DFT results

Ag<sub>3</sub>As<sub>2</sub>Cs<sub>3</sub> (R-3m), lattice parameters set to Cs<sub>3</sub>Ag<sub>3</sub>P<sub>2</sub> values by DD-RSH-CAM → theoretical band gap 2.28 eV
CdZn2S3 (Cc) by r2SCAN → distance to the next valence band 0.00 eV
MgSiSb2 (Pna21) by r2SCANh → theoretical band gap 1.43 eV
K<sub>3</sub>MoO<sub>8</sub>P<sub>2</sub> (P-3m1) by r2SCAN+U → field gradient Vzz (Mo) 0.35 ×10²¹ V/m², field gradient's asymmetry (Mo) 0.21, quadrupole coupling size (Mo) 0.189 MHz, highest NQR line (Mo) 0.056 MHz, field gradient Vzz (P) -3.70 ×10²¹ V/m², field gradient's asymmetry (P) 0.00
IrO<sub>2</sub>(100)/RbLaSe<sub>2</sub>(10-14) junction by r2SCAN+rVV10 (remark: this method failed a lab check: work of separation) → work of separation 1.49 J/m²
F<sub>6</sub>IrTl (R-3m) by r2SCAN → electron density of states mass 9.6 m_e, effective density of conduction states at 300 K 7.4e+20 per cm³, distance to the next conduction band of its spin 0.00 eV, hole mass 4.6 m_e, hole density of states mass 6.0 m_e, effective density of valence states at 300 K 3.7e+20 per cm³
F<sub>7</sub>In<sub>2</sub>Tl (Cmmm) by r2SCAN+rVV10 → energy of formation -2.69 eV per atom
C16H12Mn3N2O16 (P-1) by r2SCAN+rVV10 → hole mass (at 3° from c) 19 m_e
AsSb<sub>3</sub>Y<sub>4</sub> (Cmmm) by r2SCAN+rVV10 (remark: metallic, and in good metals electrons carry most of the heat) → bulk over shear modulus 1.56, longitudinal sound speed 4.69 km/s, transverse sound speed 2.76 km/s, mean sound speed 3.05 km/s, Debye temperature 299 K, minimum lattice thermal conductivity 0.61 W/(m K)
BiK<sub>4</sub>Na<sub>2</sub>P (P-6m2) by r2SCAN+rVV10 → electron density of states mass 0.13 m_e, effective density of conduction states at 300 K 1.2e+18 per cm³, distance to the next conduction band 1.96 eV, hole mass 1.9 m_e, hole density of states mass 3.8 m_e, effective density of valence states at 300 K 1.9e+20 per cm³
Bi<sub>3</sub>Cl<sub>4</sub>EuO<sub>4</sub> (Pmm2) by r2SCAN+rVV10 → volume 18.4 Å³ per atom
C<sub>2</sub>Ce<sub>2</sub>Re (Pnma) by r2SCAN → states at the Fermi level per eV per atom of its element (Ce 5d) 0.39, states at the Fermi level per eV per atom of its element (Ce 4f) 1.51, states at the Fermi level per eV per atom of its element (Re 5d) 0.41, states at the Fermi level per eV per atom of its element (C 2p) 0.11
Br<sub>6</sub>CsHPu (P1) by r2SCAN+rVV10 → theoretical least direct gap 1.02 eV, theoretical band gap with spin-orbit coupling 0.94 eV
S<sub>2</sub>Zr (Cmc2<sub>1</sub>) by SevenNet-0+D3(BJ) (machine-learned potential) → volume 21.7 Å³ per atom
INiO<sub>6</sub>Ra (P312) by HSE06 → theoretical band gap 2.26 eV
RuSc<sub>2</sub>Zn<sub>4</sub> (P4/nmm) by r2SCAN → field gradient Vzz (Ru) 19.0 ×10²¹ V/m², field gradient's asymmetry (Ru) 0.00, quadrupole coupling size (Ru) 211 MHz, highest NQR line (Ru) 63.4 MHz, field gradient Vzz (Zn) -4.30 ×10²¹ V/m², field gradient's asymmetry (Zn) 0.70
Ag<sub>2</sub>Cl<sub>6</sub>PbSr (R-3), +1.5% [1-100] uniaxial strain by r2SCAN (remark: without LO-TO splitting) → top optical phonon 227 cm⁻¹
AsBa<sub>2</sub>Pd<sub>6</sub>Si (R-3m) by PBEsol → volume 20.7 Å³ per atom
AsSe<sub>5</sub>Y<sub>6</sub> (C2/m) by r2SCAN → band centre from the Fermi level (filled shells, Se 4p) -5.19 eV
Ba3NiIr2O9 (P63/mmc) by r2SCAN+U → field gradient's asymmetry (Ni) 0.00
La5GeS5 (C2/m) by r2SCAN+rVV10 → unscreened plasma energy of free electrons 2.44 eV, least unscreened plasma energy over polarisations 2.08 eV, lowest plasmon 10.97 eV, sunlight absorbed by an opaque piece 75 %, daylight through a 10 nm film 71 %, width of hyperbolic range 0.00 eV
TaCo3Ga2 (P4/mmm) by r2SCAN → net moment 0.00 μB per atom
Cs<sub>2</sub>I<sub>6</sub>K<sub>3</sub>Tl (C2/m) by r2SCAN+rVV10 → nearest neighbours (K–I) 3.47 Å, nearest neighbours (Tl–I) 3.59 Å, nearest neighbours (Cs–I) 3.72 Å
Cu<sub>2</sub>GeTe<sub>3</sub> (Imm2), -0.75% [001] uniaxial strain by PBEsol (remark: without LO-TO splitting) → top optical phonon 217 cm⁻¹
Li5Sc4MoIr4AuSn5 (I-4) by r2SCANh → theoretical band gap with spin-orbit coupling 1.20 eV, density 9.41 g/cm³, energy above competing phases -32 meV/atom
Br<sub>4</sub>Fe (I-42m) by r2SCAN+D3(BJ) → net moment 0.80 μB per atom
Hf5CoAs3 (Pnma) by r2SCAN → bulk modulus 148 GPa
BaCaZr2O6 (Cmmm) by r2SCAN → electron density of states mass 0.76 m_e, effective density of conduction states at 300 K 1.7e+19 per cm³, distance to the next conduction band 0.00 eV, hole mass 1.7 m_e, hole density of states mass 2.1 m_e, effective density of valence states at 300 K 7.7e+19 per cm³
β-OPPrZn (R-3m) by r2SCAN → field gradient Vzz (Zn) 2.38 ×10²¹ V/m², field gradient's asymmetry (Zn) 0.00, quadrupole coupling size (Zn) 7.01 MHz, highest NQR line (Zn) 2.10 MHz
CGeTi<sub>3</sub> (Cmcm) by r2SCAN → bulk modulus 167 GPa
Li<sub>2</sub>O<sub>3</sub>Rh (C2/m) by r2SCAN (remark: the magnetic order is undecided) → net moment 0.17 μB per atom
Ir<sub>2</sub>S<sub>4</sub>Zn (Fd-3m), (1 1 1) slab, top layer a half layer of Ir, then Zn by r2SCAN → surface energy 1.18 J/m²